Computed values

| compound | space group | system | theory | remark | result | experiment |
|---|---|---|---|---|---|---|
| KSiBH$_6$ | R3m | - | r2SCAN | - | magnetic moment 0.0 μ_B/atom | - |
| ordered Al0.5In0.5GaO3 | R3 | neutral O vacancy (site 1 of 2), 40 atoms per supercell, pure elements as reference | PBEsol | - | formation energy 4.1 eV | - |
| MgZn2SSe2 | I-4m2 | - | mBJ | - | effective mass of electrons 0.25 m₀ | - |
| Ta2TiC3 | I4/mmm | - | PBEsol | - | calculated bandgap 0.0 eV | - |
| Li$_3$RhF$_6$ | R3 | - | r2SCAN | - | density 3.96 g/cm^3; energy relative to competing phases -10 meV atom⁻¹; cohesive energy (E$_{coh}$) 4.19 eV per atom | - |
| B2 TiCo | Pm-3m | - | r2SCAN | - | maximum local magnetic moment 1.41 μB; magnetization 0.39 T; Fermi-level spin polarization magnitude 66 %; lowest energy among non-FM spin configurations, referenced to FM 84 meV per magnetic atom | - |
| Cs$_3$Co$_2$O$_5$ | P2$_1$/m | - | r²SCAN+U | the magnetic order is undecided | maximum local magnetic moment 2.88 μB; magnetization 0.06 T; lowest energy among non-FM spin configurations, referenced to FM -285 meV per magnetic atom | - |
| C (carbon) | - | B$_{C}$ in a sheet, 12.5% B | r2SCAN | doubtful | calculated maximum gap around the Fermi energy 0.597 eV | - |
| Ta$_2$NbC$_3$ | I4/mmm | (001)-oriented surface, 20.2 Å film | PBEsol | - | average DOS within approximately ±0.2 eV of the Fermi level 0.310 states/eV per atom | - |
| Mg$_2$CdZnO$_4$ | P3m1 | +6.75% shear strain between [1-100] and [0001] | PBEsol | - | calculated E$_g$^dir 0.898 eV | - |
| Cs$_2$Cu$_3$ZrF$_{12}$ | P2$_1$/m | - | r2SCAN | the magnetic order is undecided | magnetic moment 0.1 μ_B/atom | - |
| CuGaBr$_4$ | P$\bar{4}$2c | - | PBE | - | heat of formation -0.7 eV per atom | - |
| lead molybdenum sulfide Chevrel phase | - | - | r2SCAN | - | density 5.99 g/cm^3; energy relative to competing phases -14 meV atom⁻¹; cohesive energy (E$_{coh}$) 4.81 eV per atom; electronic density of states at the Fermi level N(E$_F$) 0.54 per eV per atom | density = 6.18 g/cm³ (Chevrel) |
| rutile GeO2 | P42/mnm | +3% biaxial strain in the (001) plane | PBEsol on HSE06 bands with spin–orbit coupling | - | directionally averaged electron mobility at room temperature 285.4 cm²/(V s); mean electron mobility in the plane of strain at room temperature 255.4 cm²/(V s); out-of-plane electron mobility at room temperature under in-plane strain 345.6 cm²/(V s) | - |
| AlS (aluminium monosulfide) | - | Sn$_{Al}$ in a sheet, 1 in 18 | PBEsol | doubtful | net spin magnetic moment per cell 0.500 μB; largest atomic spin magnetic moment 0.013 μB | - |
| CsLi$_2$AcF$_6$ | Fm$\bar{3}$m | - | HSE06 | - | calculated bandgap 7.6 eV | - |